Simulation summary

We ran HSE06 hybrid DFT on Se2Te [P41212, tetragonal] and found that its conventional cell volume is 379.8 Å³ and its number of formula units Z is 4.

We ran DFT (PBEsol) on Ge2O7SnZr [C2, monoclinic] and found that its cell volume is 300.9 Å³ and its number of atoms in the cell is 22.

We ran DFT (PBEsol) on SbTmZr [I4/mmm, tetragonal] and found that its conventional cell volume is 297.4 Å³ and its number of atoms in the cell is 12.

When CP4Zr4 [I4/mmm, tetragonal] is calculated with DFT (PBEsol), the unit cell volume (18 atoms) is 424.3 Å³.

We ran r2SCAN meta-GGA on GePd2Y [Pnma, orthorhombic] and found that its volume of the unit cell (16 atoms) is 291.5 Å³.

We ran GFN1-xTB (tight binding) on GeSi2 [P3m1, trigonal] and found that its conventional cell volume (Z = 2) is 136.4 Å³ and its volume per atom is 22.73 Å³.

When FeHf5Sb2 [I4/mcm, tetragonal] is calculated with r2SCAN meta-GGA, the unit-cell volume is 656.0 Å³ and the number of formula units Z is 4.

When Ba3Lu2S6 [I4/mmm, tetragonal] is calculated with r2SCAN meta-GGA, the volume of the conventional unit cell is 646.9 Å³ and the number of formula units Z is 2.

When CaMg2N2 [P-3m1] is calculated with r2SCAN+D4, the cell volume V is 64.82 Å³ and the number of atoms in the cell is 5.

We ran r2SCAN meta-GGA on AlHf3N [Cmcm, orthorhombic] and found that its unit cell volume is 331.6 Å³, its number of atoms in the cell is 20 and its volume per atom is 16.58 Å³.

When MgSe4V2 [C2/m, monoclinic] is calculated with r2SCAN+rVV10, the cell volume is 283.5 Å³ and the number of atoms in the cell is 14.

We ran r2SCAN meta-GGA on Mo3Ta5 [P4/mmm, tetragonal] and found that its unit cell volume is 135.7 Å³ and its number of formula units Z is 1.

When BiSc3Se2Te4 [R3m, rhombohedral] is calculated with rev-vdW-DF2, the unit cell volume (hexagonal axes, 30 atoms) is 866.5 Å³.

When Mg6O8V [Fm-3m, cubic] is calculated with r2SCAN meta-GGA, the conventional cell volume is 592.2 Å³ and the number of formula units Z is 4.

When silver orthovanadate [C2/c, monoclinic] is calculated with r2SCAN+rVV10, the unit-cell volume (Z = 4) is 450.6 Å³.

We ran HSE06 hybrid DFT on CdCu2SeSnTe3 [Cm, monoclinic] and found that its unit cell volume is 464.3 Å³, its number of atoms in the cell is 16 and its volume per atom is 29.02 Å³.

We ran r2SCAN meta-GGA on Hf2N4Zr [Cmcm, orthorhombic] and found that its cell volume is 335.4 Å³, its number of atoms in the cell is 28 and its volume per atom is 11.98 Å³.

When Ge6TiZr2 [C222, orthorhombic] is calculated with DFT (PBEsol), the volume of the unit cell is 305.6 Å³ and the number of atoms in the cell is 18.

When Cu4GeSi3Zr2 [Amm2, orthorhombic] is calculated with r2SCAN+SOC, the cell volume is 290.6 Å³ and the number of formula units Z is 2.

When Sr3PbSe4 [I4/mmm] is calculated with r2SCAN+rVV10, the cell volume is 961.0 Å³ and the number of atoms in the cell is 32.

We ran MACE-MPA-0 (machine-learned potential) on CHf4O [Pmm2, orthorhombic] and found that its unit cell volume is 380.1 Å³, its number of atoms in the cell is 24 and its volume per atom is 15.84 Å³.

We ran r2SCAN+rVV10 on LuN3W [C2/c, monoclinic] and found that its unit cell volume (40 atoms) is 554.8 Å³.

We ran r2SCAN meta-GGA on AsCdCs [P4/nmm, tetragonal] and found that its cell volume is 191.9 Å³ and its number of atoms in the cell is 6.

We ran r2SCAN meta-GGA on jarandolite (B3CaH3O7) and found that its volume of the conventional unit cell is 485.0 Å³, its number of formula units Z is 4 and its volume per atom is 8.660 Å³.

We ran r2SCAN meta-GGA on Ir2SbY5 [I4/mcm, tetragonal] and found that its conventional cell volume is 811.5 Å³ and its number of formula units Z is 4.

We ran EAM (force field) on Co3Ni [Pm-3m, cubic] and found that its unit-cell volume (4 atoms) is 47.50 Å³.

When BBa2BrO3 [P-3m1, trigonal] is calculated with r2SCAN meta-GGA, the unit cell volume (Z = 2) is 293.4 Å³ and the volume per atom is 20.96 Å³.

When AlIn3Se10 [P1, triclinic] is calculated with PET-MAD-S 1.6+D3(BJ) (machine-learned potential), the unit cell volume is 378.2 Å³, the number of formula units Z is 1 and the volume per atom is 27.01 Å³.

We ran DFT (PBE) on NaLiNi4O6 [P-3m1] and found that its cell volume V is 112.0 Å³ and its number of formula units Z is 1.

We ran DFT (PBE) on alpha-germanium telluride [R3m, rhombohedral] and found that its unit-cell volume (hexagonal axes) is 167.7 Å³ and its number of atoms in the cell is 6.

We ran r2SCAN meta-GGA on Al6La2Pd [P-3m1, trigonal] and found that its volume of the conventional unit cell (Z = 1) is 186.5 Å³ and its volume per atom is 20.72 Å³.

When LaNpSn6 [P4/mmm, tetragonal] is calculated with r2SCAN meta-GGA, the unit cell volume (Z = 1) is 214.0 Å³ and the volume per atom is 26.75 Å³.